formula	symmetry	theory	result
rhombohedral Mg4TiTa3N8	#166	r²SCAN	average Bader volume of Mg 4.6 Å3; average Bader volume of Ti 7.8 Å3; average Bader volume of Ta 10.1 Å3; average Bader volume of N 13.4 Å3
cubic Sc4RhIn12	#229	r²SCAN	average Bader volume of Sc 14.0 Å3; average Bader volume of Rh 21.1 Å3; average Bader volume of In 25.5 Å3
tetragonal Ba2CuSbO6	#139	r²SCAN	average Bader volume of Ba 21.4 Å3; average Bader volume of Cu 8.6 Å3; average Bader volume of Sb 8.9 Å3; average Bader volume of O 12.6 Å3
Sr4Sb6O19	I23	r²SCAN	average Bader volume of Sr 18.2 Å3; average Bader volume of Sb 8.8 Å3; average Bader volume of O 15.0 Å3
Na3Pb2NbSe6	C2/m	r2SCAN+rVV10	average Bader volume of Na 9.7 Å3; average Bader volume of Pb 24.4 Å3; average Bader volume of Nb 13.8 Å3; average Bader volume of Se 35.1 Å3
cubic Cs4SrHg3F12	#229	r²SCAN	average Bader volume of Cs 34.4 Å3; average Bader volume of Sr 16.1 Å3; average Bader volume of Hg 17.7 Å3; average Bader volume of F 15.8 Å3
triclinic Co2Ti3Sb(PO4)6	#1	r2SCAN+U	average Bader volume of Co 10.8 Å3; average Bader volume of Ti 7.3 Å3; average Bader volume of Sb 16.3 Å3; average Bader volume of P 2.8 Å3; average Bader volume of O 15.1 Å3
La2EuPt3Pb3	Amm2	r²SCAN	average Bader volume of La 21.8 Å3; average Bader volume of Eu 19.9 Å3; average Bader volume of Pt 27.1 Å3; average Bader volume of Pb 25.9 Å3
tetragonal CuMg2GeSe4	#121	r2SCAN+rVV10	average Bader volume of Cu 15.6 Å3; average Bader volume of Mg 6.8 Å3; average Bader volume of Ge 20.2 Å3; average Bader volume of Se 37.1 Å3
monoclinic trichlorotriamminerhodium(III)	#11	r2SCAN+rVV10	average Bader volume of Rh 12.9 Å3; average Bader volume of N 13.4 Å3; average Bader volume of H 3.2 Å3; average Bader volume of Cl 29.0 Å3
orthorhombic CsBa(BH4)3	#18	r²SCAN	average Bader volume of Cs 40.2 Å3; average Bader volume of Ba 25.6 Å3; average Bader volume of B 3.8 Å3; average Bader volume of H 11.1 Å3
orthorhombic La4Pd3Ga	#25	r²SCAN	average Bader volume of La 24.4 Å3; average Bader volume of Pd 28.3 Å3; average Bader volume of Ga 27.4 Å3
tetragonal YMgRh2	#123	r²SCAN	average Bader volume of Y 13.9 Å3; average Bader volume of Mg 5.5 Å3; average Bader volume of Rh 24.9 Å3
hexagonal W3MoSe4S4	#187	r2SCAN+rVV10	average Bader volume of W 13.6 Å3; average Bader volume of Mo 12.7 Å3; average Bader volume of Se 23.1 Å3; average Bader volume of S 21.5 Å3
hexagonal Y3P2Te	#194	r2SCAN+rVV10	average Bader volume of Y 15.6 Å3; average Bader volume of P 31.1 Å3; average Bader volume of Te 39.1 Å3
NiIn3	Cmcm	r²SCAN	average Bader volume of Ni 16.0 Å3; average Bader volume of In 21.4 Å3